DFT results

Within r2SCAN, ThCu$_2$Ge$_2$ (space group I4/mmm) is found to have a mass density of 9.55 g/cm3, an E$_{hull}$ (compound itself excluded from the hull) of -48 meV per atom, an E$_{coh}$ per atom of 4.81 eV per atom and a density of states at the Fermi level of 0.31 per eV per atom.
Within r2SCAN+rVV10, SrBeI$_4$ (space group I4$_1$/a) is found to have a mass density of 4.74 g/cm3, an E$_{hull}$ (compound itself excluded from the hull) of 57 meV per atom and an E$_{coh}$ per atom of 3.18 eV per atom.
Ti$_2$TcSn (space group P4/mmm) was studied in r2SCAN, where its mass density equals 7.77 g/cm3, its E$_{coh}$ per atom equals 5.14 eV per atom and its density of states at the Fermi level equals 0.645 per eV per atom.
NaLiSnTe$_2$ (space group P4/nmm) was studied in r2SCAN+rVV10, where its mass density equals 4.83 g/cm3, its E$_{hull}$ (compound itself excluded from the hull) equals 33 meV per atom and its E$_{coh}$ per atom equals 3.03 eV per atom.
Within PBE, NpNi$_2$Si$_2$ (space group I4/mmm) is found to have a mass density of 9.11 g/cm3, an E$_{hull}$ (compound itself excluded from the hull) of -55 meV per atom, an E$_{coh}$ per atom of 5.33 eV per atom and a density of states at the Fermi level of 1.33 per eV per atom.
Ra$_2$BaTiO$_5$ (space group Ima2) was studied in r2SCAN, where its mass density equals 7.12 g/cm3, its E$_{hull}$ (compound itself excluded from the hull) equals -7 meV per atom and its E$_{coh}$ per atom equals 5.75 eV per atom.
Within r2SCAN+D4, 3R-WS2 (space group R3m) is found to have a mass density of 7.53 g/cm3 and an E$_{hull}$ (compound itself excluded from the hull) of -920 meV per atom. When it is measured, the density is 7.73 g/cm³ (3R).
Within r2SCAN, Pt2TlBi (space group P-6m2) is found to have a mass density of 14.96 g/cm3, an E$_{hull}$ (compound itself excluded from the hull) of 2 meV per atom and a density of states at the Fermi level of 0.39 per eV per atom.
Within r2SCAN+rVV10, Rb$_3$Pt$_2$Sc$_3$S$_{10}$ (space group Cm) is found to have a mass density of 4.05 g/cm3, an E$_{hull}$ (compound itself excluded from the hull) of 29 meV per atom and an E$_{coh}$ per atom of 4.70 eV per atom.
Within r2SCAN+rVV10, ilmenite-type ZnSiO3 (space group R-3) is found to have a mass density of 5.28 g/cm3, an E$_{hull}$ (compound itself excluded from the hull) of 78 meV per atom and an E$_{coh}$ per atom of 5.45 eV per atom. Measurements on it find a density of 5.253 g/cm³ (ilmenite, X-ray density, powder X-ray diffraction).
LiMgN (space group P42/mmc) was studied in r2SCAN+rVV10, where its mass density equals 2.45 g/cm3 and its E$_{coh}$ per atom equals 3.48 eV per atom. When LiMgN (antifluorite type) is measured, the density is 2.41 g/cm³.
Within r2SCAN+rVV10, Li$_2$CuP (space group P6$_3$/mmc) is found to have a mass density of 3.40 g/cm3, an E$_{hull}$ (compound itself excluded from the hull) of -47 meV per atom, an E$_{coh}$ per atom of 3.35 eV per atom and a density of states at the Fermi level of 0.09 per eV per atom.
Within r2SCAN, KTiTaO5 (space group P21/m) is found to have a mass density of 4.82 g/cm3 and an E$_{coh}$ per atom of 6.51 eV per atom.
Within r2SCAN+D4, LuCuSe$_2$ (space group P$\bar{4}$2$_1$m) is found to have a mass density of 7.56 g/cm3. Experimentally, LuCuSe2 (trigonal, P-3) has a density of 7.35 g/cm³ (X-ray).
Within r2SCAN+U, Mg$_2$FeOsO$_6$ (space group R3) is found to have a mass density of 6.19 g/cm3.
Within r2SCAN, Li$_3$Ga$_4$ (space group P$\bar{4}$m2) is found to have a mass density of 4.46 g/cm3, an E$_{coh}$ per atom of 2.65 eV per atom and a density of states at the Fermi level of 0.19 per eV per atom.